BaPt4Bi12 (Im-3)
functional: r²SCAN+rVV10
energy above hull: 33 meV/atom
cohesive energy: 3.67 eV/atom
states at Fermi level: 0.52 per eV per atom
unenhanced Sommerfeld coefficient: 20.9 mJ/(mol K²)
density: 11.55 g/cm³
formation energy with spin-orbit coupling: -0.233 eV/atom

Bi3InSe6 (R3m, rhombohedral)
functional: r²SCAN+rVV10
isochoric heat capacity (50 K): 125 J/(mol K)
isochoric heat capacity (100 K): 201 J/(mol K)
isochoric heat capacity (200 K): 235 J/(mol K)
isochoric heat capacity (298 K): 243 J/(mol K)
isochoric heat capacity (600 K): 248 J/(mol K)
isochoric heat capacity (1000 K): 249 J/(mol K)

Nb4Ti (Fmmm, orthorhombic)
functional: DFT (r2SCAN)
energy above hull: 16 meV/atom
cohesive energy: 6.07 eV/atom
states at Fermi level: 1.35 per eV per atom
unenhanced Sommerfeld coefficient: 15.85 mJ/(mol K²)
density: 7.79 g/cm³

IrLa4PSe2 (P2/m, monoclinic)
functional: r²SCAN+rVV10
energy above hull: 48 meV/atom
cohesive energy: 5.96 eV/atom
states at Fermi level: 0.77 per eV per atom
unenhanced Sommerfeld coefficient: 14.48 mJ/(mol K²)
density: 6.96 g/cm³
formation energy with spin-orbit coupling: -1.771 eV/atom